First-principles data

Crystal, Space group, System, Functional, Result
ordered ZnTe0.5S0.5, No. 115, 300 K, r2SCAN, phonon frequency below which 50% of the heat is carried 43 cm⁻¹; phonon frequency below which 90% of the heat is carried 67 cm⁻¹
SrZnAsF, P4/nmm, -, r2SCAN, frequency of the strongest IR mode 150 cm⁻¹; IR intensity of the most intense mode 465 km/mol; total IR intensity 1259 km/mol; highest LO frequency of the IR-active modes 373 cm⁻¹